Calculations on hexagonal AgYSi (No. 189) with r2SCAN meta-GGA yield a volume of the unit cell of 179.9 Å³, a number of formula units Z of 3 and a volume per atom of 19.99 Å³.